Simulation summary

According to r²SCAN, magnesium silicon phosphide in Pna2₁ has a mh* (∥ a) of 0.30 m_e, a hole mass along the b-axis of 1.2 m_e and a m*h,∥c of 2.0 m_e.